DFT results

tetragonal ZnBeS2 (space group I-42d, No. 122) | r²SCAN | maximum Pockels coefficient r_max: 0.97 pm/V | maximum n³r: 11.7 pm/V | largest n³r divided by the dielectric constant along the field: 1.46 pm/V
monoclinic Mg(IO3)2 (space group P21, No. 4) | r²SCAN | maximum Pockels coefficient r_max: 9.40 pm/V | maximum n³r: 57.7 pm/V | largest n³r divided by the dielectric constant along the field: 9.31 pm/V